Computed values

Task: estimate the r2SCAN result for FeIn<sub>2</sub>Pt<sub>9</sub> in P4/mmm, tetragonal.
Answer: (V<sub>xx</sub> − V<sub>yy</sub>)/V<sub>zz</sub> at the Fe site 0.00, V<sub>zz</sub>(In) 0.94 ×10²¹ V/m², (V<sub>xx</sub> − V<sub>yy</sub>)/V<sub>zz</sub> at the In site 0.00, size of the In NMR quadrupolar coupling C<sub>Q</sub> 17.6 MHz and highest zero-field quadrupole resonance frequency of the In nuclei 2.93 MHz

Q: What does r2SCAN+rVV10 give for As<sub>2</sub>SbY<sub>4</sub> in Cmcm, orthorhombic?
A: The (V<sub>xx</sub> − V<sub>yy</sub>)/V<sub>zz</sub> at the Sb site is 0.85, the size of the Sb NMR quadrupolar coupling C<sub>Q</sub> is 152 MHz and the highest zero-field quadrupole resonance frequency of the Sb nuclei is 41.1 MHz.